{"compound": "K2MgSi2N4", "space_group": "C222", "method": "HSE06 hybrid DFT", "unit-cell volume (Z = 2) [Å³]": 274.1, "volume per atom [Å³]": 15.23}
{"compound": "CaWO₄ (calcium tungsten oxide)", "space_group": "I4₁/a, no. 88", "method": "HSE06 hybrid DFT", "unit-cell volume [Å³]": 315.9, "number of atoms in the cell": 24}
{"compound": "Cs₂GeTe₃", "space_group": "C2/m, no. 12", "method": "r2SCAN+rVV10", "volume of the conventional unit cell [Å³]": 1056, "number of formula units Z": 4}
{"compound": "Sr₂CdTeO₆", "space_group": "C2/m, no. 12", "method": "r2SCAN meta-GGA", "volume of the conventional unit cell (20 atoms) [Å³]": 275.4, "volume per atom [Å³]": 13.77}
{"compound": "WMo4Se10", "space_group": "Cm", "method": "rVV10", "cell volume V [Å³]": 639.5, "number of atoms in the cell": 30, "volume per atom [Å³]": 21.32}
{"compound": "Ga₂Al₂SnSb₂Se", "space_group": "Fmm2, no. 42", "method": "r2SCAN+rVV10", "volume of the conventional unit cell [Å³]": 888.3, "number of atoms in the cell": 32}
{"compound": "MnP-type IrSi", "space_group": "Pnma", "method": "SevenNet-l3i5 (machine-learned potential)", "unit cell volume [Å³]": 114.5, "number of formula units Z": 4}
{"compound": "Sc₃Co₂Cd", "space_group": "P4/mmm, no. 123", "method": "r2SCAN meta-GGA", "unit cell volume (Z = 1) [Å³]": 106.3, "volume per atom [Å³]": 17.71}
{"compound": "Li₃VO₄ (trilithium vanadate)", "space_group": "Pnma, no. 62", "method": "r2SCAN+U", "volume of the conventional unit cell [Å³]": 343.4, "number of atoms in the cell": 32, "volume per atom [Å³]": 10.73}
{"compound": "BaAg₅", "space_group": "P6/mmm, no. 191", "method": "r2SCAN meta-GGA", "unit cell volume [Å³]": 136.1, "number of atoms in the cell": 6, "volume per atom [Å³]": 22.68}
{"compound": "SnGeO₄", "space_group": "F4̄3m, no. 216", "method": "r2SCAN meta-GGA", "unit cell volume [Å³]": 589.3, "number of formula units Z": 4}
{"compound": "AlPSe", "space_group": "P2₁/m, no. 11", "method": "r2SCAN+D3(BJ)", "unit-cell volume [Å³]": 149.8, "number of atoms in the cell": 6}